formula	space group	case	observed	theory	remark	result
barium neptunium titanium sulfide (Ba2NpTiS6)	Fm-3m	-	-	r2SCAN+rVV10	-	effective DOS N_v (T = 300 K) 9.3e+18 per cm³; E(VB) − E(VB−1) in the spin channel of the valence-band maximum 0.06 eV; absolute energy difference between the majority- and minority-spin VBMs 0.33 eV
strontium palladium platinum germanide (Sr2PdPt3Ge4)	P-4m2	-	-	r2SCAN	-	stiffness coefficient c11 166 GPa; stiffness coefficient c12 58.7 GPa; stiffness coefficient c13 94.8 GPa; stiffness coefficient c33 148 GPa; stiffness coefficient c44 44.8 GPa; stiffness coefficient c66 18.3 GPa
silver indium aluminum telluride (Ag2InAlTe4)	I-4	N replacing Te, under the most favorable growth conditions for the defect	-	r2SCAN+rVV10 with HSE06 band edges	-	defect formation energy ΔH_D,q (q = 0, E_F = E_V) 4.20 eV; defect formation energy ΔH_D,q (q = -1, E_F = E_V) 4.24 eV
rubidium ytterbium hafnium fluoride (RbYbHfF7)	Cmcm	-	-	r2SCAN	-	average QTAIM atomic volume of Rb 27.2 Å^3; average QTAIM atomic volume of Yb 14.6 Å^3; average QTAIM atomic volume of Hf 9.6 Å^3; average QTAIM atomic volume of F 15.9 Å^3
a-C58H42 (density 1.698 g/cm³)	-	-	-	r2SCAN+rVV10	a learned potential made the glass	modulus of elasticity 92.844 GPa; ⟨CN⟩ 3.344; bond length (mean) 1.459 Å; ΔE_form 0.122 eV atom⁻¹; hydrostatic stress (compression positive) 3.540 GPa
Cs5AuO2Se	P4/mmm	-	-	optB88-vdW	doubtful	orientationally averaged effective hole mass (harmonic average) 1.790 m₀
magnesium cadmium zinc telluride (MgCdZnTe3)	R3m	-	-	r2SCAN	-	orientationally averaged effective hole mass (harmonic average) 0.311 m₀
(010)-oriented RuSbAs surface	Pmn2_1	outermost layer Sb, subsurface Ru	-	r2SCAN	-	outward displacement of the outermost Sb atoms relative to the slab centre 0.09 Å
potassium silver uranium telluride (K2Ag2UTe4)	C2/m	-	-	HSE06	-	calculated band-gap energy 1.13 eV
intermetallic Gd5Pt3	P6_3/mcm	-	-	r2SCAN	-	total magnetic moment per atom 4.75 μB per atom
wurtzite GaP	P6_3mc	-	-	r2SCAN+SOC	-	intrinsic carrier density at 900 K 3.3e+15 per cm³
Zn3Ti2O7	Cmc21	-	-	r2SCAN	-	modulus of rigidity (G) 76.9 GPa; modulus of elasticity 200 GPa; Poisson's ratio ν 0.30; mass per unit volume 5.49 g cm⁻³; bulk modulus 169 GPa; Ranganathan–Ostoja-Starzewski anisotropy index 0.14
lithium manganese gallium oxide (Li2Mn3GaO8)	C2/m	-	-	r2SCAN+U	-	average QTAIM atomic volume of Li 3.2 Å^3; average QTAIM atomic volume of Mn 7.1 Å^3; average QTAIM atomic volume of Ga 7.0 Å^3; average QTAIM atomic volume of O 13.1 Å^3
intermetallic Pd9Au2In	P4/mmm	-	-	r2SCAN	-	modulus of rigidity (G) 44.6 GPa; modulus of elasticity 123 GPa; Poisson's ratio ν 0.38; mass per unit volume 13 g cm⁻³; bulk modulus 172 GPa; Ranganathan–Ostoja-Starzewski anisotropy index 1.5
PdC10N2H8Cl4	P-1	-	-	r2SCAN+rVV10 shifted to the HSE06 gap	-	refractive index at 589 nm in a direction 15° from the a axis 1.65; 589 nm refractive index along an indicatrix axis inclined at 42° to b 1.89; principal refractive index at 589 nm (axis inclined 27° to c) 2.06
Ba4SeS3	P2/m	at 600 K	-	r2SCAN+rVV10	-	lattice contribution to the thermal conductivity 1.9 W m⁻¹ K⁻¹; lattice thermal conductivity κ_l in the absence of isotopic disorder 1.9 W m⁻¹ K⁻¹; lattice thermal conductivity of a polycrystal with 100 nm grains 1.4 W m⁻¹ K⁻¹; thermal diffusivity of the lattice 1.5 mm²/s; isochoric heat capacity per unit volume 1.24 MJ/(m³ K); heat-capacity-weighted anharmonic linewidth (% of frequency) 5.4
PbGa2I2Br2	C2/m	-	-	r2SCAN+rVV10 shifted to the HSE06 gap	-	direct absorption edge (α = 1 μm⁻¹) 2.88 eV; calculated energy difference ΔE (absorption onset minus band gap) 0.12 eV; direct absorption edge (α = 10 μm⁻¹) 3.31 eV; optical absorption coefficient for vertical transitions at a wavelength of 589 nm 0.00 per μm; ideal PCE at 0.5 μm absorber thickness (direct transitions only) 5.6 %
intermetallic Zr2Ni2Sn	P4_2/mnm	-	-	r2SCAN	-	DOS at the Fermi level (SOC included) 0.54 per eV per atom
cadmium zinc telluride (Cd3ZnTe4)	I-42m	Cd interstitial, under the most favorable growth conditions for the defect	-	r2SCAN+rVV10 with HSE06 band edges	further charges may be stable	defect formation energy ΔH_D,q (q = +2, E_F = E_V) -0.33 eV; defect formation energy ΔH_D,q (q = +1, E_F = E_V) 0.86 eV; defect formation energy ΔH_D,q (q = 0, E_F = E_V) 2.23 eV
BaB2Se4	I4/m	-	-	r2SCAN	-	stiffness coefficient c16 -13.3 GPa
chalcopyrite CdGeAs2	I-42d	Ca replacing Cd, 1-in-10 replacement	-	SevenNet-0 (machine-learned potential)	-	energy of substitution -1.30 eV
stannite Cu2CdSnSe4	I-42m	biaxially strained by -3.6% in the (100) plane	-	CHGNet 0.3.0 (machine-learned potential)	-	lowest zone-center optical phonon frequency (negative if imaginary) 27.46 cm⁻¹
Ga3AsTe2Se	Cm	-	-	r2SCAN+rVV10 shifted to the HSE06 gap	-	calculated energy difference ΔE (absorption onset minus band gap) 0.39 eV; direct absorption edge (α = 10 μm⁻¹) 2.54 eV; optical absorption coefficient for vertical transitions at a wavelength of 589 nm 2.6 per μm; ideal PCE at 0.5 μm absorber thickness (direct transitions only) 23.0 %
skutterudite CeRu4P12	-	r²SCAN-relaxed geometry	band gap 0.08 eV (filled skutterudite, NMR)	CAM-B3LYP	-	calculated direct band gap 2.14 eV